DFT results

r2SCAN+rVV10 with HSE06 band edges run on Pm-3m TmTl(100) on Pm-3m BaZrO3(100) (remark: this method failed a lab check: a barrier's change between two metals on one substrate; 4f levels left out) finished: Schottky barrier to the conduction band = 0.350 eV, Schottky barrier to the valence band = 4.33 eV
DFT-r2SCAN run on monoclinic N2S3Y4 (C2/m, monoclinic) finished: frequency of the strongest IR mode = 584 cm⁻¹, IR intensity of the most intense mode = 3047 km/mol, sum of infrared (IR) band intensities = 9012 km/mol, highest polar LO phonon frequency = 703 cm⁻¹
r2SCAN+D3(BJ)-ATM run on hexagonal potassium metagallate (P6_3/mmc, hexagonal) (remark: without LO-TO splitting) finished: top zone-centre optical mode = 608 cm⁻¹
DFT-r2SCAN run on cubic C12Fe8La21Sb7 (Fm-3m, cubic) finished: net magnetization = 0.0 μB per atom
DFT-r2SCAN run on tetragonal Fe2NNiPd (P4/mmm, tetragonal), (1 0 0) facet, top layer FeNiN, then FePd finished: vacuum work function = 4.5 eV
DFT-r2SCAN run on Sr3YRhO6 (R-3c) finished: shortest Rh–O distance = 2.08 angstrom, shortest Y–O distance = 2.27 angstrom, shortest Sr–O distance = 2.52 angstrom
DFT-r2SCAN run on hexagonal Al5O8 (P6_3mc, hexagonal) (remark: with most of the surface rearranged) finished: elongation of the Wulff polyhedron = 1, equilibrium crystal shape (ECS) flatness = 1.05, percentage of total facet area from the dominant form in the equilibrium morphology = 45 %, average surface energy of the equilibrium crystal shape = 1.24 J/m2, ΔEf (5 nm particle) = -2.983 eV atom⁻¹, sphericity of the Wulff shape = 0.96
DFT-r2SCAN run on NaPdH2 (P4/mmm) finished: volume-specific absorption cross-section σ_abs/V of a small sphere in H₂O (400–700 nm) = 48 μm²/μm³, volume-specific absorption cross-section σ_abs/V of a small sphere in H₂O (700–1350 nm) = 8.6 μm²/μm³
r2SCAN with HSE06 band edges run on LuBi(BO3)2 (R-3), Lu vacancy, in the growth that favours it most finished: formation energy in the +1 charge state with the Fermi level at the valence band maximum = 5.38 eV, formation energy in the -3 charge state with the Fermi level at the valence band maximum = 8.24 eV
r2SCAN with HSE06 band edges run on orthorhombic barium yttrium oxide (Pnma, orthorhombic), interstitial H (H(i)), optimal growth conditions for forming the defect finished: formation energy in the +1 charge state with the Fermi level at the valence band maximum = -1.82 eV, formation energy in the -1 charge state with the Fermi level at the valence band maximum = 5.54 eV
MVS run on Cd5HgTe6 (P31m) finished: calculated Eg = 2.1 eV
r2SCAN+rVV10 run on orthorhombic AsInS3 (Cmc2_1, orthorhombic) finished: E_hull = 40 meV/atom, cohesive energy per atom = 3.42 eV atom⁻¹, ρ_calc = 4.36 g/cm³